Computed values

- rutile GeO$_2$ (P4$_2$/mnm), As$_{Ge}$–Al$_{Ge}$: HSE06 (remark: shallow levels aren't counted) only stable defect charge 0 e
- monoclinic Ga$_2$O$_3$, Zr$_{Ga}$–Al$_{Ga}$: HSE06 (remark: shallow levels aren't counted) only stable defect charge 1 e
- zinc-blende SiGe, F$_{i}$–P$_{Ge}$, ordered alloy phase: HSE06 (remark: shallow levels aren't counted) only stable defect charge 0 e
- zinc-blende GaAs (F$\bar{4}$3m), S$_{As}$: HSE06 (remark: shallow levels aren't counted) only stable defect charge 1 e
- hexagonal GaN, Be$_{i}$–In$_{Ga}$: HSE06 (remark: shallow levels aren't counted) only stable defect charge 2 e